Computed values

Zn5TeSe4 (I-4m2) was studied in r2SCAN + SOC, where its undoped Seebeck coefficient at 900 K equals -564 μV/K.
BaYCuSeS2 (Cmcm) was studied in HSE06 + SOC, where its thermopower S (undoped, a direction, 900 K) equals -427 μV/K and its Seebeck coefficient along b at zero doping and T = 900 K equals -773 μV/K.
Within r2SCAN + SOC, Ba4Bi2O (I4mm) (remark: The undoped crystal's own electrons and holes change the coefficient by 10 μV/K or more up to 10¹⁸ per cm³ at 600 K and up to 10¹⁹ at 900 K, and the second set's often at heavier doping and lower temperature too. Those values hang on the gap, and on giving electrons and holes the same relaxation time. r2SCAN usually makes a gap too narrow. HSE06 gives these bands a gap of 0.49 eV) is found to have an undoped Seebeck coefficient at 300 K of 78 μV/K, an undoped Seebeck coefficient at 600 K of 50 μV/K and an undoped Seebeck coefficient at 900 K of 33 μV/K.
Within r2SCAN + SOC, CuScZrS4 (Imma) (remark: The undoped crystal's own electrons and holes change the coefficient by 10 μV/K or more up to 10¹⁹ per cm³ at 300 K, up to 10²⁰ at 600 K and up to 10²⁰ at 900 K, and the second set's often at heavier doping and lower temperature too. Those values, of which some even have their sign reversed, hang on the gap, and on giving electrons and holes the same relaxation time. r2SCAN usually makes a gap too narrow. HSE06 gives these bands a gap of 0.74 eV) is found to have a thermopower S (undoped, a direction, 300 K) of 23 μV/K, a thermopower S (undoped, a direction, 600 K) of 14 μV/K, a thermopower S (undoped, a direction, 900 K) of -7 μV/K, a Seebeck coefficient along b at zero doping and T = 300 K of -126 μV/K, a Seebeck coefficient along b at zero doping and T = 600 K of -59 μV/K and a Seebeck coefficient along b at zero doping and T = 900 K of -43 μV/K.
tetragonal HfH2 was studied in r2SCAN + SOC (remark: The undoped crystal's own electrons and holes change the coefficient by 10 μV/K or more up to 10²¹ per cm³ at 300 K, up to 10²¹ at 600 K and up to 10²¹ at 900 K, and the second set's often at heavier doping and lower temperature too. Those values, of which some even have their sign reversed, hang on the overlap, and on giving electrons and holes the same relaxation time. r2SCAN can close a real gap. HSE06 gives these bands no gap), where its undoped Seebeck coefficient at 300 K equals -5 μV/K, its undoped Seebeck coefficient at 600 K equals -10 μV/K and its undoped Seebeck coefficient at 900 K equals -17 μV/K.
PtSi3As2 (P1) was studied in r2SCAN + SOC (remark: The undoped crystal's own electrons and holes change the coefficient by 10 μV/K or more up to 10¹⁸ per cm³ at 600 K and up to 10¹⁹ at 900 K, and the second set's often at heavier doping and lower temperature too. Those values, of which some even have their sign reversed, hang on the gap, and on giving electrons and holes the same relaxation time. r2SCAN usually makes a gap too narrow. HSE06 gives these bands a gap of 0.76 eV), where its undoped Seebeck coefficient at 300 K equals -167 μV/K, its undoped Seebeck coefficient at 600 K equals -139 μV/K and its undoped Seebeck coefficient at 900 K equals -133 μV/K.
InAlSe2 (C2/c) was studied in HSE06 + SOC, where its Seebeck coefficient S of the undoped material in its most conductive direction at 300 K equals -698 μV/K, its Seebeck coefficient S of the undoped material in its most conductive direction at 600 K equals -406 μV/K, its Seebeck coefficient S of the undoped material in its most conductive direction at 900 K equals -315 μV/K, its intrinsic Seebeck coefficient along the second most conductive axis at 300 K equals 165 μV/K, its intrinsic Seebeck coefficient along the second most conductive axis at 600 K equals 135 μV/K and its intrinsic Seebeck coefficient along the second most conductive axis at 900 K equals 125 μV/K.
Ag2GeTe3 (Cmc21) was studied in r2SCAN + SOC (remark: The undoped crystal's own electrons and holes change the coefficient by 10 μV/K or more up to 10¹⁸ per cm³ at 300 K, up to 10¹⁹ at 600 K and up to 10²⁰ at 900 K, and the second set's often at heavier doping and lower temperature too. Those values, of which some even have their sign reversed, hang on the gap, and on giving electrons and holes the same relaxation time. r2SCAN usually makes a gap too narrow. HSE06 gives these bands a gap of 0.44 eV), where its Seebeck tensor component S_cc at 300 K without doping equals -133 μV/K, its Seebeck tensor component S_cc at 600 K without doping equals -11 μV/K and its Seebeck tensor component S_cc at 900 K without doping equals 47 μV/K.
Within r2SCAN + SOC, HgCd3Te4 (P-4m2) (remark: The undoped crystal's own electrons and holes change the coefficient by 10 μV/K or more up to 10¹⁸ per cm³ at 600 K and up to 10¹⁹ at 900 K, and the second set's often at heavier doping and lower temperature too. Those values, of which some even have their sign reversed, hang on the gap, and on giving electrons and holes the same relaxation time. r2SCAN usually makes a gap too narrow. HSE06 gives these bands a gap of 0.84 eV) is found to have a thermopower S (undoped, a direction, 300 K) of -633 μV/K, a thermopower S (undoped, a direction, 600 K) of -308 μV/K, a thermopower S (undoped, a direction, 900 K) of -201 μV/K, a Seebeck tensor component S_cc at 300 K without doping of -635 μV/K, a Seebeck tensor component S_cc at 600 K without doping of -316 μV/K and a Seebeck tensor component S_cc at 900 K without doping of -220 μV/K.
Within r2SCAN + SOC, PdGeSeS2 (C2/m) (remark: The undoped crystal's own electrons and holes change the coefficient by 10 μV/K or more up to 10¹⁸ per cm³ at 900 K, and the second set's often at heavier doping and lower temperature too. Those values hang on the gap, and on giving electrons and holes the same relaxation time. r2SCAN usually makes a gap too narrow) is found to have a Seebeck coefficient S of the undoped material in its most conductive direction at 600 K of -798 μV/K, a Seebeck coefficient S of the undoped material in its most conductive direction at 900 K of -612 μV/K, an intrinsic Seebeck coefficient along the second most conductive axis at 600 K of -638 μV/K and an intrinsic Seebeck coefficient along the second most conductive axis at 900 K of -524 μV/K.
Within HSE06 + SOC, Pt5InAs (P4/mmm) is found to have an undoped Seebeck coefficient at 300 K of -2 μV/K, an undoped Seebeck coefficient at 600 K of -4 μV/K and an undoped Seebeck coefficient at 900 K of -6 μV/K.
Within HSE06 + SOC, Al5C3N (P6_3mc) is found to have a thermopower S (undoped, a direction, 900 K) of -581 μV/K.
BaAu2SiS4 (I222) was studied in r2SCAN + SOC, where its undoped Seebeck coefficient at 600 K equals -190 μV/K and its undoped Seebeck coefficient at 900 K equals -137 μV/K.
Within r2SCAN + SOC, ZnSb2 (P2_1/c) (remark: The undoped crystal's own electrons and holes change the coefficient by 10 μV/K or more up to 10¹⁸ per cm³ at 600 K and up to 10¹⁹ at 900 K, and the second set's often at heavier doping and lower temperature too. Those values hang on the gap, and on giving electrons and holes the same relaxation time. r2SCAN usually makes a gap too narrow. HSE06 gives these bands a gap of 0.80 eV) is found to have a Seebeck coefficient S of the undoped material in its most conductive direction at 300 K of 118 μV/K, a Seebeck coefficient S of the undoped material in its most conductive direction at 600 K of 71 μV/K, a Seebeck coefficient S of the undoped material in its most conductive direction at 900 K of 37 μV/K, an intrinsic Seebeck coefficient along the second most conductive axis at 300 K of -117 μV/K, an intrinsic Seebeck coefficient along the second most conductive axis at 600 K of 55 μV/K and an intrinsic Seebeck coefficient along the second most conductive axis at 900 K of 81 μV/K.
AsTeSe3 (P2_1/m) was studied in HSE06 + SOC, where its Seebeck coefficient S of the undoped material in its most conductive direction at 300 K equals 5 μV/K, its Seebeck coefficient S of the undoped material in its most conductive direction at 600 K equals 8 μV/K, its Seebeck coefficient S of the undoped material in its most conductive direction at 900 K equals 9 μV/K, its intrinsic Seebeck coefficient along the second most conductive axis at 300 K equals -2 μV/K, its intrinsic Seebeck coefficient along the second most conductive axis at 600 K equals -3 μV/K and its intrinsic Seebeck coefficient along the second most conductive axis at 900 K equals -1 μV/K.
Within r2SCAN + SOC, KMgSb (P4/nmm) is found to have a thermopower S (undoped, a direction, 900 K) of -375 μV/K and a Seebeck tensor component S_cc at 900 K without doping of -989 μV/K.